DFT results

1. WTaGe2Si2 (space group P4/mmm): DFT (r2SCAN) (remark: doubtful) unscreened plasma frequency along c 2.517 eV, ρ × λ parallel to the c axis 52.67 10⁻¹⁶ Ω m²
2. LuOBr (space group Pmmn, orthorhombic): an optimally tuned hybrid (PBE-based) tuned short-range exact-exchange mixing parameter 46.9 %, spread Ω of the Wannier function used in the optimal tuning 1.71 Å²
3. Ti$_5$Rh$_4$Bi$_2$ (space group I4/mmm, tetragonal): r2SCAN+rVV10 crystal density 9.02 g/cc, E$_{coh}$ 5.39 eV atom⁻¹, N(E$_F$) 0.83 per eV per atom
4. Ti$_2$RuAl (space group P3m1, trigonal): PET-MAD-S 1.6 (machine-learned potential) bulk modulus 125 GPa
5. AlBS$_3$ (space group P6$_1$, hexagonal): DD-r2SCANH calculated band gap 3.87 eV
6. Mn$_2$Pt$_2$Si (space group I4/mmm, tetragonal): DFT (r2SCAN) enthalpy of formation -0.46 eV atom⁻¹
7. RhSn (space group P213), (100) surface: DFT (r2SCAN) work function φ 4.44 eV
8. KTlAg$_2$S$_2$ (space group Pm, monoclinic): hybrid DFT (HSE06) calculated band gap 1.87 eV
9. Cs$_2$UOCl$_4$ (space group P4/mmm, tetragonal): DFT (r2SCAN) net magnetization 0.00 μB/atom
10. PtAu (space group P4/mmm, tetragonal): DFT (PBEsol) bulk modulus 226 GPa
11. zinc-blende InP (space group F$\bar{4}$3m, cubic), -1.2% uniaxial strain along [111]: DFT (PBE) calculated direct band gap 0.418 eV; vs measured: InP (F-43m): band gap = 1.3 eV (p-type)
12. TaRhP (space group Pnma, orthorhombic): r2SCAN, for the best-conducting or the mean polarisation E$_{pl}$ of the lowest plasmon mode (best-conducting or average polarization) 23.89 eV